DFT results

DFT-PBE run on copper lead oxide (Cu2PbO2) (C2/c) finished: volume of the unit cell (Z = 4) = 315.6 Å³
DFT-r2SCAN run on ZrFe3Si2 (P6/mmm) finished: volume of the unit cell (6 atoms) = 81.24 Å³
r²SCAN+SOC run on tantalum molybdenum nitride (Ta2MoN3) (R32) finished: unit cell volume (hexagonal axes, 18 atoms) = 189.7 Å³
MACE-MPA-0 (machine-learned potential) run on barium lanthanum silver oxide (BaLaAgO4) (I4mm) finished: cell volume V (14 atoms) = 222.7 Å³
BEEF-vdW run on Cs2SnI6 double perovskite finished: cell volume (36 atoms) = 1814 Å³, volume per atom = 50.40 Å³
DFT-r2SCAN run on strontium calcium tin oxide (Sr2CaSnO) (P4/mmm) finished: unit-cell volume = 128.9 Å³, number of formula units Z = 1
MACE-MPA-0 (machine-learned potential) run on Ga2LuScO6 (Cm) finished: conventional cell volume = 243.7 Å³, number of formula units Z = 2
PET-OMat-S (machine-learned potential) run on Ba2SiS2Se2 (P2_1/m) finished: unit-cell volume (14 atoms) = 418.3 Å³, volume per atom = 29.88 Å³